Simulation summary

Formula; Symmetry; Functional; Result; expt.
V2Ir3Ga; P4/mmm; DFT (r2SCAN); "energy above the ground-state hull 23 meV/atom; cohesion energy 6.14 eV atom⁻¹; DOS(EF) 0.58 per eV per atom; bare Sommerfeld coefficient 8.22 mJ/(mol K²); crystallographic density Dx 15.01 g cm⁻³; formation energy per atom including spin-orbit coupling -0.539 eV atom⁻¹"; -
CuPt₉Sn₂; P4/mmm, #123; DFT (r2SCAN); "energy above the ground-state hull 24 meV/atom; cohesion energy 5.41 eV atom⁻¹; DOS(EF) 0.78 per eV per atom; bare Sommerfeld coefficient 22.0 mJ/(mol K²); crystallographic density Dx 18.15 g cm⁻³; formation energy per atom including spin-orbit coupling -0.254 eV atom⁻¹"; -
tellurantimony (antimony tritelluride) (Sb2Te3); -; r2SCAN+rVV10; "constant-volume heat capacity at 50 K 75.0 J/(mol K); constant-volume heat capacity at 100 K 108.0 J/(mol K); constant-volume heat capacity at 200 K 120.0 J/(mol K); constant-volume heat capacity at 298 K 122.5 J/(mol K); constant-volume heat capacity at 600 K 124.0 J/(mol K); constant-volume heat capacity at 1000 K 124.5 J/(mol K)"; heat capacity = 128.7 J/(mol K) (298.15 K)
Cu₂Pt₈Sb; C2/m, #12; DFT (r2SCAN); "energy above the ground-state hull 80 meV/atom; cohesion energy 5.19 eV atom⁻¹; DOS(EF) 0.79 per eV per atom; bare Sommerfeld coefficient 20.5 mJ/(mol K²); crystallographic density Dx 18.04 g cm⁻³; formation energy per atom including spin-orbit coupling -0.093 eV atom⁻¹"; -
O₅Ti₂V; C2/c, #15; r2SCAN+U; "constant-volume heat capacity at 50 K 11.2 J/(mol K); constant-volume heat capacity at 100 K 47.2 J/(mol K); constant-volume heat capacity at 200 K 113.6 J/(mol K); constant-volume heat capacity at 298 K 149.6 J/(mol K); constant-volume heat capacity at 600 K 184.0 J/(mol K); constant-volume heat capacity at 1000 K 193.6 J/(mol K)"; -
EuGdAuTe3; P21/m; r2SCAN+rVV10; "energy above the ground-state hull 5 meV/atom; cohesion energy 4.35 eV atom⁻¹; DOS(EF) 0.17 per eV per atom; bare Sommerfeld coefficient 2.46 mJ/(mol K²); crystallographic density Dx 8.13 g cm⁻³; formation energy per atom including spin-orbit coupling -1.343 eV atom⁻¹"; -
CrC; Fm-3m; PBEsol+DMFT; Sommerfeld coefficient γ 9.318 mJ/(mol K²); -
bcc iron (Fe); Im3̄m, #229; r2SCAN, harmonic; vibrational contribution to the entropy at 298 K using the r²SCAN functional 26.8 J/(mol K); standard entropy = 6.52 cal/(mol K) (α, 298 K)
Nb2AlB6; P6/mmm; r2SCAN, harmonic; "upper bound over lower bound of the lowest forbidden phonon frequency range (DFT-r2SCAN, 1 if there is none) 1.03; zero-point energy (r2SCAN) 92.5 meV/atom; vibrational contribution to the entropy at 298 K using the r²SCAN functional 113.4 J/(mol K)"; -
CoNiSi₄; R3̄m, #166; DFT (r2SCAN); "constant-volume heat capacity at 50 K 9.6 J/(mol K); constant-volume heat capacity at 100 K 44.4 J/(mol K); constant-volume heat capacity at 200 K 102.0 J/(mol K); constant-volume heat capacity at 298 K 124.8 J/(mol K); constant-volume heat capacity at 600 K 142.8 J/(mol K); constant-volume heat capacity at 1000 K 147.0 J/(mol K)"; -
AlFeHfRu; F4̄3m, #216; DFT (r2SCAN); "energy above the ground-state hull 116 meV/atom; cohesion energy 5.71 eV atom⁻¹; DOS(EF) 0.18 per eV per atom; bare Sommerfeld coefficient 1.64 mJ/(mol K²); crystallographic density Dx 10.21 g cm⁻³; formation energy per atom including spin-orbit coupling -0.488 eV atom⁻¹"; -
Pd₃Se₄Ti; P4̄3m, #215; r2SCAN+rVV10; "energy above the ground-state hull 161 meV/atom; cohesion energy 4.17 eV atom⁻¹; DOS(EF) 0.61 per eV per atom; bare Sommerfeld coefficient 11.52 mJ/(mol K²); crystallographic density Dx 5.97 g cm⁻³"; -